DFT results

r²SCAN gives Y2Pa2CH3 [P3m1] a magnetic moment of 0.7 μB per formula unit. r²SCAN gives Mn4NiAl5 [P4/mmm] (remark: other calculations of this phase find no net moment) a magnetic moment of 10.66 μB per formula unit. r2SCAN+rVV10 predicts that Ce6Si4S17 [P-1] has a magnetic moment of 4.00 μB per formula unit. PBEsol predicts that Mn2CoB2 [Cmmm] has a magnetic moment of 4.82 μB per formula unit. PBEsol predicts that TiAg [Pmma] has a magnetic moment of 0.38 μB per formula unit. PBEsol gives Ti2CoAl [R3m] a magnetic moment of 0.08 μB per formula unit. r²SCAN gives Li3Mg2Pd3Ge3 [P3m1] a magnetic moment of 0.00 μB per formula unit. r²SCAN predicts that Li2PuO3 [Cmmm] (remark: the magnetic order is undecided) has a magnetic moment of 4.00 μB per formula unit. HSE06+D3 predicts that CdTe [R3m] has a magnetic moment of 0.00 μB per formula unit. r²SCAN gives L10 NiFe [P4/mmm] a magnetic moment of 3.47 μB per formula unit. r²SCAN predicts that VW2Ga2B4 [Immm] (remark: the magnetic order is undecided) has a magnetic moment of 0.00 μB per formula unit. HSE06 gives iron mononitride (FeN) [F-43m] a magnetic moment of 0.00 μB per formula unit. r2SCAN+U predicts that Li3TiV3O8 [R-3m] (remark: the magnetic order is undecided) has a magnetic moment of 2.00 μB per formula unit. r2SCAN+U gives Cs2CuNi3F12 [R-3m] a magnetic moment of 3.00 μB per formula unit. PBE+U gives Sr2FeRuO6 [C2/m] a magnetic moment of 0.00 μB per formula unit. r²SCAN gives VNi2Ru [P4/mmm] a magnetic moment of 0.71 μB per formula unit. r2SCAN+rVV10 gives SrSn3Se4 [R3m] a magnetic moment of 0.00 μB per formula unit. r²SCAN gives Ra3Fe2ZrTi2Ge2N6 [P4/nmm] (remark: the magnetic order is undecided) a magnetic moment of 0.00 μB per formula unit. r²SCAN gives Tc6RuRh [P3m1] a magnetic moment of 0.00 μB per formula unit. r²SCAN gives Pt4O5 [P42/m] a magnetic moment of 0.00 μB per formula unit. revPBE+D3 predicts that rutile-type nickel fluoride (remark: D3 may have made this false; in its own antiferromagnetic order) has a magnetic moment of 0.00 μB per formula unit. r²SCAN predicts that TbRu2CP [Cmcm] (remark: other calculations of this phase find no net moment) has a magnetic moment of 6.05 μB per formula unit. r²SCAN predicts that Hf3ZrO8 [I-42m] has a magnetic moment of 0.00 μB per formula unit. HSE06 predicts that BaSO4 [I4/mmm] has a magnetic moment of 0.00 μB per formula unit.